First-principles data

Within r2SCAN meta-GGA, Ti3C2O2 (R-3m) (spin-orbit: if heavy) is found to have a lowest principal value of ρ$_e$-ph at 300 K from r2SCAN with any correction for spin-orbit interaction of 48.67 μΩ·cm, a ρ$_{max}$/ρ$_{min}$ over directions (r2SCAN, SOC-corrected where applicable) of 8.29, a phonon-limited resistivity at 77 K from the Ziman formula (r2SCAN, including any spin-orbit correction) of 3.26 μΩ·cm, a phonon-limited TCR at 300 K of 0.489 % per K, a Drude relaxation time at 300 K (r2SCAN, with any spin-orbit correction) of 15.5 fs and a Drude plasma energy at the r2SCAN level, with any correction for the spin-orbit interaction of 2.14 eV.